At the r2SCAN+rVV10 level, monoclinic CuZrF6·4H2O (P21/c, monoclinic) shows a calculated least direct gap of 1.66 eV.

At the r2SCAN+U+rVV10 level, monoclinic Fe2AcI8 (Cm, monoclinic) shows a Neel temperature of 24 K, a mean field temperature of 39 K, a Curie Weiss temperature of -48 K, a magnon bandwidth of 5.2 meV, a fastest magnon speed of 2.6 km/s and a slowest magnon speed of 1.8 km/s.

According to DFT-r2SCAN, the (20-3) face of monoclinic AlB15As8P8 (C2, monoclinic) has a surface energy of 1.6 J/m².

According to r2SCAN + spin-orbit coupling, CaAu2SnS4 (I222) has a undoped conductivity over relaxation time (900 K) of 0.0011 ×10¹⁸ per Ω m s.